At the r2SCAN+rVV10 level, the scandium bromide ScBr3 (R-3) shows an in-plane (ab) electron effective mass of 2.8 m₀ and an effective mass of electrons along the crystallographic c axis of 14 m₀. According to r²SCAN, the scandium gallium molybdenum oxide ScGaMoO6 (P4_2nm) has an in-plane (ab) electron effective mass of 2.4 m₀ and an effective mass of electrons along the crystallographic c axis of 1.1 m₀.